Simulation summary

* Zn3SeS2 (Cc, No. 9), point defect F_S, Wyckoff position 4a at (0.39, 0.25, 0.63), chemical potentials most favourable to the defect: r2SCAN with HSE06 band edges formation energy in the +1 charge state with the Fermi level at the valence band maximum -0.47 eV, formation energy in the -1 charge state with the Fermi level at the valence band maximum 4.08 eV
* BaPdO3 (P6322): DFT-PBEsol minimum optical phonon frequency ω_min at the Γ point (imaginary modes negative) -52.29 1/cm, average electronic part of the relative permittivity 5.280, mean long-wavelength refractive index 2.298, Δn (n_e − n_o) 0.629
* lithium lanthanum sulfide (LiLaS2) (R3m, No. 160): vdW-DF-C09 formation enthalpy -1.95 eV/atom
* cadmium oxide (CdO) (P63mc, No. 186): DFT-HSE06 computed energy band gap 1.02 eV [lab value: CdO (Fm-3m): optical gap 2.5 eV]
* Y-Ru-Zn compound Y3RuZn2 (P4/mmm, No. 123): DFT-r2SCAN average volume per atom 21.6 Å³/atom
* tetragonal PbTiO3 (P4mm, No. 99): r2SCAN shifted to the HSE06 gap refractive index at 589 nm (E ⊥ c) 2.46, refractive index at 589 nm for light polarized along c 2.47 [lab value: refractive index 2.52 (in the basal plane, n_infinity, electronic long-wavelength limit), refractive index 2.7744 (at 488 nm, along c, 298 K)]
* iridium silicide (Ir2Si) (Fm-3m, No. 225): PET-OMat-S (machine-learned potential) minimum optical phonon frequency ω_min at the Γ point (imaginary modes negative) 135.9 1/cm
* Ca2GaGeN (P21/m, No. 11): r2SCAN+SOC (remark: The undoped crystal's own electrons and holes change the coefficient by 10 μV/K or more up to 10¹⁹ per cm³ at 300 K, up to 10¹⁹ at 600 K and up to 10²⁰ at 900 K, and the second set's often at heavier doping and lower temperature too. Those values hang on the gap, and on giving electrons and holes the same relaxation time. r2SCAN usually makes a gap too narrow. HSE06 gives these bands a gap of 0.42 eV) undoped electrical conductivity over relaxation time along the third principal axis at 300 K 0.095 ×10¹⁸ per Ω m s, undoped electrical conductivity over relaxation time along the third principal axis at 600 K 0.64 ×10¹⁸ per Ω m s, undoped electrical conductivity over relaxation time along the third principal axis at 900 K 1.4 ×10¹⁸ per Ω m s
* La-Cu-Au-Ga compound La2CuAu3Ga4 (P-4m2, No. 115): DFT-r2SCAN density of states at the Fermi energy including spin-orbit interaction 0.53 per eV per atom
* magnesium selenide (MgSe) (P42/mnm, No. 136): r2SCAN+rVV10 energy above hull (E_hull) 53 meV atom⁻¹, cohesive energy per atom 3.68 eV/atom, crystallographic density D_x 3.16 g cm⁻³ [lab value: MgSe (phase not stated): cohesive energy 662 kJ/mol (heats of formation), density 4.21 g/cm³]
* La-Ni-Pd compound La4Ni2Pd (Cc, No. 9): DFT-r2SCAN ħω_p 1.53 eV, v_F,rms 1.77 ×10⁵ m/s, electrical resistivity times electron MFP 41.1 ×10⁻¹⁶ Ω m², minimum unscreened plasma frequency 1.28 eV, Drude plasma energy (maximum over directions) 1.75 eV, electrical resistivity times electron mean free path (ρ·λ) for transport along the best axis 33.2 ×10⁻¹⁶ Ω m²
* magnesium palladium hydride (Mg2PdH4) (C2/c, No. 15): r2SCAN shifted to the HSE06 gap static index of refraction (electronic only) 2.45, clamped-ion dielectric permittivity ε(∞) 6.02, 589 nm refractive index 2.68, zero-frequency electronic birefringence Δn(0) 0.107, birefringence value (Δn) at λ = 589 nm 0.165, E_onset (direct absorption, α = 1/μm) 2.87 eV
* double perovskite Ba2InNbO6, at a temperature of 300 K: DFT-r2SCAN κ_L 5.6 W m-1 K-1, κ_lat without phonon-isotope scattering 5.6 W m-1 K-1, polycrystalline lattice thermal conductivity (100 nm grain size) 4.3 W m-1 K-1, phonon thermal diffusivity 2.3 mm²/s, isochoric volumetric heat capacity 2.39 MJ/(m³ K), C_v-weighted anharmonic phonon linewidth as % of frequency 2.5
* NiAl(110) on N-ended Ta2N(0001) (ε-Fe2N structure): r2SCAN+rVV10 interfacial cleavage energy 2.24 J m⁻², adhesion work (no more than twice the surface energy of the metal) 2.24 J m⁻², angle of contact 83 deg, metal–substrate distance 1.38 Å
* HfZr2SSe5 (P3m1, No. 156): r2SCAN+D3(BJ) average volume per atom 24.9 Å³/atom
* lanthanum iron silicide (LaFe2Si) (R-3m, No. 166): DFT-r2SCAN CIELAB lightness L* 80, a* -2, b* coordinate in CIELAB colour space 4, CIELAB chroma 4